Computed values

## La₆Ni₃Sn₁₄ (space group Pmm2)
r2SCAN meta-GGA results
n(Sn 5s) per atom summed over filled states: 1.4
barycentre of the filled part of the Sn 5s band referenced to the Fermi energy: -7.33 eV
n(Sn 5p) per atom summed over filled states: 2.6
barycentre of the filled part of the Sn 5p band referenced to the Fermi energy: -2.68 eV